Computed values

Q: What does r²SCAN+U give for Co2Cs5O7 [P2_1/c]?
A: The cell volume per atom is 24.4 A^3/atom.

Task: estimate the r²SCAN+rVV10 result for BBi2S5Tl [P2_1/m].
Answer: D_calc 6.16 g/cm^3, decomposition energy ΔEd (compound minus competing phases) 15 meV/atom and atomisation energy per atom 3.72 eV/atom

Q: What does r²SCAN+D4 give for Ge2I2Te [R-3m]?
A: The min ω_opt(Γ) is -44 cm-1 and the highest Γ-point phonon frequency including LO–TO splitting is 177 cm-1.

Q: What does HSE give for Pb2Sn3Te5 [R-3m]?
A: The calculated bandgap energy is 0.61 eV.

Q: What does DFT-LDA give for the (11-20) surface of cadmium germanium nitride (CdGeN2) [R3m] (6.7 Å film)?
A: The calculated min. direct gap is 0.503 eV.

Q: What does HSE give for CrKO3Zn [R3m]?
A: The calculated bandgap energy is 3.52 eV.

Task: estimate the HSE result for AsCdPSn [I2_12_12_1].
Answer: calculated smallest valence-to-conduction band separation at the same k-point 0.75 eV

Q: What does PBEsol+DMFT at 600 K give for Br5MnRu [Cm] (double counting: following, kelvin: 600)?
A: The magnetic-ion contribution to the states at the poorer edge of the DMFT gap (0 if there is no gap or a wide band sets it) is 77 %.

Task: estimate the r²SCAN result for Be2Mn [Fd-3m].
Answer: total magnetic moment per atom 0.00 μB per atom

Q: What does r²SCAN+rVV10 give for F6LiMnV [P4_2nm]?
A: The largest site-resolved magnetic moment is 4.18 Bohr magnetons, the Js is 0.00 T and the min(E_non-FM) − EFM is -27 meV per magnetic atom.

Task: estimate the r²SCAN result for ScSb [Pm-3m].
Answer: D_calc 5.84 g/cm^3, decomposition energy ΔEd (compound minus competing phases) 452 meV/atom, atomisation energy per atom 3.95 eV/atom and electronic DOS g(EF) 0.78 per eV per atom
When ScSb (Fm-3m) is measured, the cohesive energy is 774 kJ/mol (heats of formation).

Task: estimate the PET-OMat-S (machine-learned potential) result for NaNCO [R3m] (+1% biaxial strain in the (11-20) plane).
Answer: strain-induced change in total energy 0.556 meV/atom and average in-plane normal stress (+ tensile, − compressive) 0.627 GPa

Task: estimate the HSE result for LiSbS2 [Pmn21].
Answer: calculated smallest valence-to-conduction band separation at the same k-point 1.03 eV and D_calc 3.32 g/cm^3

Task: estimate the r²SCAN result for sodium metagallate (NaGaO2) [I-42d].
Answer: electron effective mass m* 0.37 m_0

Q: What does GGA-PBE give for Al3I13Pb2 [R32]?
A: The cell volume per atom is 84.6 A^3/atom.

Q: What does r²SCAN give for Bi3Lu5Mo [P6_3/mcm]?
A: The calculated bandgap energy is 0.00 eV.

Task: estimate the r²SCAN result for lithium magnesium nitride (LiMgN) [Pnma].
Answer: D_calc 2.43 g/cm^3 and atomisation energy per atom 3.47 eV/atom
In the lab, LiMgN (antifluorite type) shows a density of 2.41 g/cm³.

Q: What does PBEsol with the coupling to phonons give for BNSc3 [I4mm]?
A: The electronic specific heat coefficient γ is 15.68 mJ/(mol K²).

Q: What does r²SCAN+rVV10 give for Au2O12S3 [Cc]?
A: The calculated bandgap energy is 1.67 eV.

Task: estimate the r²SCAN result for ThCm2O5 [R-3m].
Answer: largest site-resolved magnetic moment 6.36 Bohr magnetons, Js 0.00 T and min(E_non-FM) − EFM -18 meV per magnetic atom

Task: estimate the r²SCAN+U result for As3Mn3Na2O12 [C2/c] (remark: the magnetic order is undecided).
Answer: largest site-resolved magnetic moment 4.24 Bohr magnetons, Js 0.67 T, magnitude of the spin polarisation of the Fermi-level density of states 100 % and min(E_non-FM) − EFM 1 meV per magnetic atom

Task: estimate the r²SCAN result for brucite-type zinc dihydroxide.
Answer: formation energy per atom -1.25 eV/atom
In the lab, Zn(OH)2 (beta) shows a formation enthalpy of -641.91 kJ/mol (298 K).

Task: estimate the r²SCAN result for Rh3Sc2Si5 [C2/c].
Answer: cell volume per atom 15.4 A^3/atom

Q: What does r²SCAN give for C6Cs2N6ReSc [Fm-3m] (no spin)?
A: The D_calc is 3.48 g/cm^3 and the atomisation energy per atom is 5.99 eV/atom.